Simulation summary

TiMnF₇ (Imma, #74); r²SCAN+U; cell volume V 519.5 Å³; number of formula units Z 4
SnCaRb₂IBr₅ (Pmmm, #47); PET-OMat-S+D3(BJ) (machine-learned potential); cell volume V 391.4 Å³; number of atoms in the cell 10; volume per atom 39.14 Å³